HSE06 + spin-orbit coupling run on Ba₂WS₅ (space group No. 107), free holes finished: peak relaxation-time-normalized power factor at 300 K = 4.8 ×10¹⁰ W/(m K² s), peak relaxation-time-normalized power factor at 600 K = 16 ×10¹⁰ W/(m K² s), peak relaxation-time-normalized power factor at 900 K = 31 ×10¹⁰ W/(m K² s)
r2SCAN run on Co₂NiRh (space group No. 51) finished: magnetic moment at the Ni site = 0.87 Bohr magnetons, magnetic moment at the Rh site = 0.92 Bohr magnetons
HSE06 + spin-orbit coupling run on Ba₂Ca₂BiAsO (space group No. 107), n-type conduction finished: peak relaxation-time-normalized power factor at 300 K = 2.6 ×10¹⁰ W/(m K² s), peak relaxation-time-normalized power factor at 600 K = 7.0 ×10¹⁰ W/(m K² s), peak relaxation-time-normalized power factor at 900 K = 12 ×10¹⁰ W/(m K² s)
r2SCAN with HSE06 band edges run on ZnInGaO4 (space group Cmcm), Si on Ga's site, in the growth that favours it most finished: defect formation enthalpy with the Fermi energy at midgap = -1.36 eV